Calculated properties

r2SCAN+rVV10 predicts that Sr$_2$OIF in Cmme, orthorhombic has a computed min. direct gap of 3.50 eV and a computed E$_{gap}$ with SO coupling of 3.49 eV.

r2SCAN+rVV10 predicts that Mg$_2$GaPN$_4$ in Pc, monoclinic has a crystallographic density D$_x$ of 3.89 g/cc and an atomisation energy per atom of 4.74 eV atom⁻¹.

r2SCAN+rVV10 predicts that LaYS$_3$ in Pnma, orthorhombic (absolute temperature 600 K) has a median mean free path of heat-carrying phonons of 2.6 nm, a median group speed of heat-conducting phonon modes of 2.0 km s⁻¹ and a median relaxation time of heat-carrying phonons of 1.5 ps.

r2SCAN+rVV10 gives a sheet of MoTe2 in P63mc (2 layers) an energy of cleavage of 0.37 J/m².